cubic ZrRuSi (space group F-43m, cubic); PBEsol; volume of the unit cell (12 atoms) 215.9 Å³; volume per atom 18.00 Å³
monoclinic VMo2GeSi5 (space group Cm, monoclinic); MACE-MPA-0 (machine-learned potential); volume of the unit cell (Z = 2) 243.3 Å³
cubic barium tin oxide; PET-OMAD-S (machine-learned potential); volume of the unit cell (5 atoms) 70.23 Å³; volume per atom 14.05 Å³
Ba24GaV7O40 (space group I-4m2); r2SCAN+U; volume of the unit cell (144 atoms) 2513 Å³
monoclinic PbSiCSn (space group Cm, monoclinic); PBEsol; volume of the unit cell 497.7 Å³; number of atoms in the cell 24; volume per atom 20.74 Å³
trigonal Th2AsON (space group P3m1, trigonal); r2SCAN; volume of the unit cell 99.75 Å³; number of formula units Z 1
monoclinic LaTaO4 (lanthanum orthotantalate) (space group C2/m, monoclinic); SevenNet-0 (machine-learned potential); volume of the unit cell 407.4 Å³; number of atoms in the cell 24
orthorhombic AuInSb (space group Amm2, orthorhombic); MACE-MPA-0 (machine-learned potential) (remark: doubtful: it relaxed to a cell whose proportions differ from the given one's by over 8%); volume of the unit cell (Z = 8) 624.6 Å³; volume per atom 26.03 Å³
InGa3P3Sb (space group Pm); PBEsol; volume of the unit cell 187.5 Å³; number of formula units Z 1; volume per atom 23.44 Å³
Mn2VGe (space group Fm-3m); r2SCAN; volume of the unit cell 223.0 Å³; number of formula units Z 4; volume per atom 13.94 Å³
trigonal CuCo2PdTe6 (space group P-31m, trigonal); r2SCAN; volume of the unit cell 219.8 Å³; number of formula units Z 1
CsCl-type ScAg; PET-OMat-S (machine-learned potential); volume of the unit cell 40.61 Å³; number of atoms in the cell 2
tetragonal CrCoPt2 (space group P4/mmm, tetragonal); PBE; volume of the unit cell 55.28 Å³; number of formula units Z 1; volume per atom 13.82 Å³
trigonal CaRhPtO6 (space group P312, trigonal); PET-OMat-S (machine-learned potential); volume of the unit cell 118.7 Å³; number of atoms in the cell 9
tetragonal LiSr4Ta2NbO12 (space group I4/mmm, tetragonal); PBEsol; volume of the unit cell (Z = 2) 511.7 Å³; volume per atom 12.79 Å³
orthorhombic Mo2AsP (space group Imm2, orthorhombic); HSE06; volume of the unit cell 119.8 Å³; number of formula units Z 2; volume per atom 14.98 Å³